| compound | space group | system | method | remark | result |
|---|---|---|---|---|---|
| Li2CaGeO4 | I-42m | - | r²SCAN | - | average atomic basin volume of lithium from Bader analysis 3.0 Å^3; average atomic basin volume of calcium from Bader analysis 11.9 Å^3; average atomic basin volume of germanium from Bader analysis 7.5 Å^3; average atomic basin volume of oxygen from Bader analysis 15.3 Å^3 |
| monoclinic Ca3Ni2Si4O14 | C2/c | - | HSE06 | - | calculated electronic band gap 2.67 eV |
| orthorhombic SrAu2P4 | Fddd | - | HSE06 | - | calculated electronic band gap 0.38 eV |
| H in an interfacial interstitial site of the Si0.5Ge0.5/Ge(001) heterostructure | - | sheet concentration of 0.78×10¹⁴ atoms/cm² | r²SCAN | the alloy is an ordered stand-in | solute segregation energy ΔE_seg referenced to a bulk-like site in Ge -0.15 eV; segregation energy E_seg from the Si0.5Ge0.5 interior 0.04 eV |
| monoclinic Pd8Zn2Al | C2/m | - | r²SCAN | - | N(EF) 0.32 per eV per atom |
| orthorhombic MgPt2AuO6 | Cmmm | - | r²SCAN | - | Pt 5d orbital occupancy per atom 7.8; Pt 5d-band center vs. EF (occupied states) -4.66 eV; Au 5d orbital occupancy per atom 8.8; Au 5d-band center vs. EF (occupied states) -5.96 eV; O 2p orbital occupancy per atom 5.0; O 2p-band center vs. EF (occupied states) -5.57 eV |
| orthorhombic Cu3NbSe2S2 | Cmm2 | - | r²SCAN | - | largest thickness-shear coupling k² 1.3 %; maximum effective transverse piezoelectric stress constant of a clamped thin film 0.15 C/m2; (e31,f²/ε)_max 0.38 GPa |
| CuPtAsS2 | Cmc21 | - | r²SCAN | - | electric field gradient Vzz at Cu 2.20 ×10²¹ V/m²; ηQ(Cu) 0.75; magnitude of the Cu quadrupole coupling constant 11.7 MHz; highest ν_NQR(Cu) 6.38 MHz; electric field gradient Vzz at As 16.5 ×10²¹ V/m²; ηQ(As) 0.02 |
| orthorhombic lanthanum monogermanide | Cmcm | - | r²SCAN | - | average phonon frequency of the La atoms 101 1/cm; average phonon frequency of the Ge atoms 131 1/cm |
| Zr2Ni2InSb | I-42d | - | r2SCAN + spin-orbit coupling | The undoped crystal's own electrons and holes change the coefficient by 10 μV/K or more up to 10¹⁹ per cm³ at 600 K and up to 10²⁰ at 900 K, and the second set's often at heavier doping and lower temperature too. Those values, of which some even have their sign reversed, hang on the gap, and on giving electrons and holes the same relaxation time. HSE06 gives these bands a gap of 0.58 eV | Seebeck coefficient at zero doping and T = 300 K -390 uV/K; Seebeck coefficient at zero doping and T = 600 K -246 uV/K; Seebeck coefficient at zero doping and T = 900 K -208 uV/K |
| trigonal SrGe8O2 | P-3m1 | - | HSE06 | - | calculated electronic band gap 0.78 eV |
| hexagonal W2MoTe2Se4 | P-6m2 | - | r2SCAN+rVV10 | - | band gap pressure coefficient 15.7 meV/GPa; calculated band gap volume deformation potential -0.52 eV; calculated direct-gap volume deformation potential aV -1.63 eV; B 33.5 GPa |